First-principles data

- Au$_{2}$BiGe [R3m, #160]: DFT (r2SCAN) ε$_{2}$^inter(0.5 eV) 68, ε$_{2}$^inter(0.75 eV) 82, ε$_{2}$^inter(1 eV) 50, ε$_{2}$^inter(1.25 eV) 45, ε$_{2}$^inter(1.5 eV) 40, ε$_{2}$^inter(2 eV) 25
- Sm4Cd2PdPtO12 [R3]: hybrid DFT (HSE06) (remark: 4f levels left out) calculated bandgap energy 2.87 eV
- CsKNa2Li12Si4O16 [I4/m], holes: HSE06 with spin–orbit coupling thermopower at 600 K for a doping level of 1e+18 cm⁻³ 775 μV K⁻¹, thermopower at 600 K for a doping level of 1e+19 cm⁻³ 577 μV K⁻¹, thermopower at 600 K for a doping level of 1e+20 cm⁻³ 379 μV K⁻¹, thermopower at 600 K for a doping level of 1e+21 cm⁻³ 184 μV K⁻¹
- Ir$_{3}$Ti$_{2}$Zn$_{2}$ [C2/m, #12]: DFT (r2SCAN) elastic constant C$_{11}$ 304 GPa, elastic constant C$_{12}$ 143 GPa, elastic constant C$_{13}$ 104 GPa, elastic constant C$_{22}$ 352 GPa, elastic constant C$_{23}$ 91.6 GPa, elastic constant C$_{33}$ 265 GPa
- Al2TeO6 [P42/mnm], (110) surface: DFT (r2SCAN) E$_{surf}$ 1.58 J m-2
- Bi(0001) on Ta2C(01−11) (anti-CdI2 structure): r2SCAN+rVV10 ideal work of separation 1.33 J m-2, adhesion work (no more than twice the surface energy of the metal) 0.62 J m-2, equilibrium wetting angle θ$_{eq}$ 0 °, interfacial separation 2.40 Å
- IrMnO$_{8}$Rh$_{2}$ [Cmmm, #65]: r2SCAN+U Mn magnetic moment 2.63 Bohr magnetons, Rh magnetic moment -0.18 Bohr magnetons, Ir magnetic moment -0.30 Bohr magnetons
- Mg2CdSe3 [Cc], Co on Mg's site, site 4a at 0 0.08 0, in the growth that favours it most: r2SCAN+rVV10 with HSE06 band edges formation energy with the Fermi level at midgap 0.23 eV
- NbPd$_{8}$Pt$_{2}$Ta [C2/m, #12], +4.5% uniaxial strain along [100], other dimensions held: DFT-PBEsol lowest zone-centre optic mode frequency (negative when imaginary) 45.44 cm-1
- AuMoZr$_{6}$ [I4/mmm, #139]: DFT (r2SCAN) lightness (L*) 82, CIE a* 0.00, b* coordinate in CIELAB colour space 2, colour coordinate C* (CIELAB) 2
- Fe$_{2}$PbSn$_{3}$ [Fmm2, #42]: DFT (r2SCAN) volume 20.3 Å3/atom
- Co$_{2}$O$_{14}$Ta$_{5}$ [P4$_{2}$/mnm, #136]: DFT (r2SCAN) (remark: the magnetic order is undecided) maximum atomic magnetic moment μ$_{max}$ 2.28 Bohr magnetons, saturation magnetic polarisation J$_{s}$ 0.24 T, modulus of the electron spin polarization P(E$_{F}$) 100 %, magnetic energy difference ΔE = E$_{other}$ − E$_{FM}$ (lowest-energy other order) 1 meV per magnetic atom
- O$_{16}$SiTi$_{7}$ [R32, #155]: r2SCANh magnetization M 0.00 Bohr magnetons per atom
- V4SnN2O [P-6m2], on the lattice of Ti4SnN2O: DFT (r2SCAN) average nearest-neighbour interatomic distance 2.171 Å, d$_{avg}$ (V site to first-shell neighbours) 2.098 Å
- Ga$_{3}$Ni$_{4}$Sc$_{2}$Zn [P$\bar{4}$m2, #115]: DFT (r2SCAN) lightness (L*) 76, CIE a* 2, b* coordinate in CIELAB colour space -2, colour coordinate C* (CIELAB) 3
- AsRb$_{3}$S$_{4}$ [Pnma, #62]: DFT (r2SCAN) volume 31.4 Å3/atom
- NbO$_{4}$V [Pmma, #51]: r2SCAN+D3(BJ) largest atomic spin magnetic moment 1.392 Bohr magnetons
- CuGaTe1.792Se0.208 [I-42d], random alloy: hybrid DFT (HSE06) energy gap to the conduction band edge at the zone-boundary point k = (0.5, 0.5, 0) 1.56 eV
- Ga$_{4}$MnRh$_{5}$ [P4/mmm, #123]: DFT (r2SCAN) mean Bader effective charge Q$_{B}$ of Mn 0.83 e, mean Bader effective charge Q$_{B}$ of Rh -0.70 e, mean Bader effective charge Q$_{B}$ of Ga 0.67 e
- BiO$_{6}$ScSr$_{2}$ [R$\bar{3}$, #148]: DFT (r2SCAN) m$_{h}$* (ab plane) 2.6 m₀, hole effective mass along [001] 2.8 m₀
- EuO [Fm-3m]: DFT (r2SCAN) reflectance at a wavelength of 450 nm 18 %, reflectance at a wavelength of 550 nm 24 %, reflectance at a wavelength of 633 nm 31 %, reflectance at a wavelength of 650 nm 31 %
- amorphous Ta81Hf11Ga8 oxide: DFT (r2SCAN) (remark: a learned potential made the glass) static dielectric constant ε$_{0}$ 18.412
- Ti2MoSn [P4/mmm]: DFT (r2SCAN) shear modulus of elasticity 62.8 GPa, elastic modulus (E) 165 GPa, Poisson ratio 0.32, density ρ 7.47 g/cc, bulk modulus −V(∂P/∂V) 149 GPa, Ranganathan–Ostoja-Starzewski anisotropy index 0.13
- AuCu$_{2}$In [Pmmn, #59]: DFT (r2SCAN) density of electronic states at ε$_{F}$ 0.29 per eV per atom
- Cu$_{2}$C$_{2}$N$_{3}$H$_{2}$Br$_{2}$ [C2/c, #15]: r2SCAN shifted to the HSE06 gap photon energy hν at the 10 per micron onset of direct absorption 1.71 eV
- AuRbTe(11$\bar{2}$0) [P6$_{3}$/mmc, #194], 9.4 Å film: HSE12s conduction band minimum below the vacuum level 2.23 eV
- AgAuY$_{2}$ [Fm$\bar{3}$m, #225]: DFT (r2SCAN) reflectance at a wavelength of 450 nm 25 %, reflectance at a wavelength of 550 nm 39 %, reflectance at a wavelength of 633 nm 51 %, reflectance at a wavelength of 650 nm 55 %
- F$_{7}$Pb$_{2}$Rb [Cmmm, #65]: DFT (r2SCAN) mean Bader effective charge Q$_{B}$ of Rb 0.93 e, mean Bader effective charge Q$_{B}$ of Pb 2.04 e, mean Bader effective charge Q$_{B}$ of F -0.72 e
- CoAsS [Pmn21], P on S's site, in the growth that favours it most: r2SCAN with HSE06 band edges E$_{f}$(q = 0, E$_{F}$ = E$_{VBM}$) 0.46 eV, E$_{f}$(q = -1, E$_{F}$ = E$_{VBM}$) 0.47 eV
- C$_{3}$Ge$_{2}$N$_{3}$V$_{8}$ [P$\bar{3}$m1, #164]: DFT (r2SCAN) plasma frequency 1.80 eV, √⟨v_F²⟩ 1.65 ×10⁵ m/s, interconnect figure of merit ρλ 27.4 ×10⁻¹⁶ Ω m², lowest plasma frequency ω$_{p}$ 1.45 eV, maximum plasma frequency 1.96 eV, ρ × λ (best axis) 23.4 ×10⁻¹⁶ Ω m²
- CrK$_{4}$Np$_{3}$S$_{8}$ [R$\bar{3}$m, #166]: r2SCAN+rVV10 size of the spin moment per chromium atom with spin-orbit interaction included 3.32 Bohr magnetons, size of the spin moment per neptunium atom with spin-orbit interaction included 3.38 Bohr magnetons, spin contribution to the total magnetic moment with SOC 14.61 μB per formula unit
- CrB-type CaSi [Cmcm]: DFT (r2SCAN) ρλ along the worst axis 51.8 ×10⁻¹⁶ Ω m²